DFT results

crystal	symmetry	functional	net magnetic moment per formula unit [μB]
InGa3N4	Cm	DFT-r2SCAN	0.00
Na3Ba2NbN4	C2/c	r²SCANh	0.00